First-principles data

We ran the RPA on parting layers (on PBEsol's orbitals, with r2SCAN+rVV10's spacing and relaxation) on PbSnS2 in P21/m, No. 11 and found that its ACFDT-RPA exfoliation energy E_exf is 29.7 meV/Å^2.
When VMoO5(OH) in P-1, No. 2 is calculated with the RPA on parting layers (on PBEsol's orbitals, with r2SCAN+D4's spacing and relaxation), the ACFDT-RPA exfoliation energy E_exf is 20.3 meV/Å^2.